Crystal & Symmetry & Method & Compression modulus [GPa] \\
\hline
Ni$_6$Al$_5$Ga & #65 & MACE-MPA-0 (machine-learned potential) & 169 \\